Computed values

triclinic V₁₆Bi₃O₃₂ (P1)
functional: r2SCAN+U
spin contribution to the total magnetic moment with SOC: 22.87 μB per formula unit

trigonal TiHfN (P3m1)
functional: DFT-r2SCAN
spin contribution to the total magnetic moment with SOC: 0.24 μB per formula unit

tetragonal Pu₃KRb₄O₁₂ (I4/m)
functional: r2SCAN+U
spin contribution to the total magnetic moment with SOC: 4.68 μB per formula unit